First-principles data

At the r2SCAN+U+rVV10 level, Cs2Cu2MnCl6 [C2/m, monoclinic] shows an AFM ordering temperature (T_N) of 4.8 K, a magnetic transition temperature (MFA) of 10 K, an asymptotic Curie temperature of -27 K, a bandwidth of the spin-wave dispersion of 1.9 meV, a maximum spin wave speed c_max of 1.5 km/s and a magnon velocity (minimum) of 0.23 km/s.
According to r2SCAN, MgWRh6 [P4/mmm, tetragonal] has a shear modulus of 135 GPa, a Young's modulus of 340 GPa, a Poisson ratio of 0.27, a density of 12.1 g cm⁻³, a bulk modulus (K) of 241 GPa and a universal elastic anisotropy index of 0.68.
According to r2SCAN, YAgZn [P6_3/mmc, hexagonal] has a CIE 1976 lightness of 85, a CIELAB a* of -2, a CIE b* of 22 and a CIELAB chroma C* of 22.
At the HSE06 level, Si on In's site next to interstitial O in bixbyite In2O3 [Ia-3] shows a metastable ε(1-/0) − E_v of 1.84 eV and a metastable E_c − ε(1-/0) of 0.76 eV.
According to r2SCAN+rVV10, TlPaS3 [R-3, rhombohedral] has an E_above_hull of 0.0 meV/atom, an E_coh of 5.08 eV atom⁻¹, a density of 5.97 g cm⁻³ and a ΔE_f with SOC of -1.369 eV atom⁻¹.
According to PBEsol, Ga3BNP3 [Cm] has a min. optical phonon freq. at Γ (imag. as negative) of 78.70 cm^-1.
At the PBEsol level, B4PSb3 [R3m, rhombohedral] shows a cell volume per atom of 16.2 A^3/atom.
According to r2SCAN, Cs3CuHg2F9 [C2/m, monoclinic] has a b-axis hole effective mass of 0.95 m0 and an effective hole mass 19° away from the [10−1] direction of 1.6 m0.
According to r2SCAN+rVV10, Ge4Te5 [R3m, rhombohedral] (no spin) has a ΔH_f of -0.04 eV atom⁻¹.
According to r2SCAN, LaCuMg2S4 [Cmcm, orthorhombic] has a ⟨V_Bader⟩(La) of 20.5 Å³, a ⟨V_Bader⟩(Cu) of 12.3 Å³, a ⟨V_Bader⟩(Mg) of 5.8 Å³ and a ⟨V_Bader⟩(S) of 27.5 Å³.
At the LDA level, SrLa2Cu6 [P6/mmm] shows a shear modulus of 21 GPa and a Young's modulus of 58 GPa.
At the r2SCAN with HSE06 band edges level, Cl on O's site in La3Mo4O16F [P-1] (site 2i at 0.45 0.83 0.0, in the growth that favours it most) (remark: further charges may be stable) shows a charge-state +1 formation energy (E_F at the VB maximum) of -1.77 eV and a charge-state 0 formation energy (E_F at the VB maximum) of 2.06 eV.
According to r2SCAN, Y6Co2Ru [Immm] has a ρλ along the worst axis of 49.9 ×10⁻¹⁶ Ω m² and a degree of transport spin polarisation of -4 %.
According to optPBE-vdW, Co2Cu2Ni [P-1, triclinic] (P-1 order with 61% unlike pairs) has a density of states within about 0.4 eV of the Fermi energy of 1.041 states/eV per atom, a DOS spin polarization near E_F of -64.93 % and a highest spin magnetic moment among all atomic sites of 1.563 μB.
According to PBEsol, LiCdSb [P63mc] has a min. optical phonon freq. at Γ (imag. as negative) of 42.74 cm^-1.
At the Meep, on r2SCAN level, TbCdSn [P63/mmc] shows a WGP ER (λ = 365 nm) of 34.3 dB and a transmission of the wire grid at 365 nm of 65 %.